Calculated properties

formula; space group; method; result
nordenskiöldine (CaSn(BO3)2); -; r2SCAN; "unit-cell volume (hexagonal axes) 330.3 Å³; number of formula units Z 3"
Be4Si3C5; I-4m2; r2SCAN; "unit cell volume (24 atoms) 205.2 Å³; volume per atom 8.550 Å³"
LiSr4N2F3; C2/m; r2SCAN; unit cell volume (20 atoms) 361.8 Å³
La2CuAl7; P4mm; HISS; volume of the unit cell (Z = 1) 203.0 Å³
Li2PdIn; F-43m; PBE; unit cell volume (16 atoms) 263.5 Å³
Sc3CoAl4; Im-3m; PBEsol; "cell volume V 274.7 Å³; number of formula units Z 2"
SnO2; P4_2/nmc; RPBE; unit cell volume (Z = 2) 73.17 Å³
CsInMo2O8; P-3m1; MACE-MPA-0 (machine-learned potential); "conventional cell volume 267.6 Å³; number of formula units Z 1"
SbRuO3; Pm-3m; MACE-MPA-0 (machine-learned potential); "unit-cell volume (Z = 1) 62.32 Å³; volume per atom 12.46 Å³"
MgZn2O3; P3m1; PBEsol; "volume of the conventional unit cell 142.4 Å³; number of atoms in the cell 12; volume per atom 11.86 Å³"
K2MnO4; Pnma; r²SCAN+U; "volume of the conventional unit cell 457.2 Å³; number of formula units Z 4"
YSn; Cmcm; r2SCAN; "unit cell volume 220.3 Å³; number of atoms in the cell 8"